According to PBEsol, monoclinic Cs2Au2SeS5 (C2) has a mean electron effective mass of 0.50 electron masses. According to rVV10, triclinic C10H8N2S (P-1) (under an applied pressure of 4.5 GPa) has a mean electron effective mass of 2.43 electron masses. At the LDA level, rhombohedral Sc2AsPO6 (R3m) shows a mean electron effective mass of 1.87 electron masses. At the r2SCAN+rVV10 level, Ba2CaSnS4 (P2/m) shows a mean electron effective mass of 0.49 electron masses. At the r2SCAN+rVV10 level, trigonal ZrW2O8 (P-3m1) shows a mean electron effective mass of 0.80 electron masses. At the GLLB-SC level, tetragonal Ba2CaSe2F2 (P-4m2) shows a mean electron effective mass of 0.99 electron masses. At the LDA level, orthorhombic CN6O (Pnma) ((001) in-plane biaxial strain of +1.5%) (remark: doubtful: the differences between the cells may be largely numerical noise or rounding) shows a mean electron effective mass of 3.25 electron masses. At the optB88-vdW level, tetragonal Ag2SeI4 (I4/m) shows a mean electron effective mass of 0.61 electron masses. At the r2SCAN level, tetragonal RbAgC2 (P4/mmm) shows a mean electron effective mass of 0.63 electron masses. At the r2SCAN level, cubic (NH4)2NaAlF6 (Fm-3m) shows a mean electron effective mass of 0.54 electron masses. At the r2SCAN level, tetragonal LiLa2CuO2S2 (P-4m2) shows a mean electron effective mass of 0.76 electron masses. According to TM, trigonal BaV2F6 (P-31m) (remark: not the ground state) has a mean electron effective mass of 0.58 electron masses.